Computed values

CoMnSi<sub>2</sub> (P2<sub>1</sub>, #4), pair: Co Mn; PET-OMATPES, in a cluster expansion on structures that the potential relaxed and DFT didn't; anti-site defect concentration at T = 1000 K (MLIP-trained CE) 50 %; chemical ordering energy from a cluster expansion fitted to a machine-learning potential -3 meV per atom